Crystal	Space group	Method	Largest sphere-integrated spin magnetic moment [μ_B]
Sr3CuSb2O9	C2/m	r²SCAN+U	0.75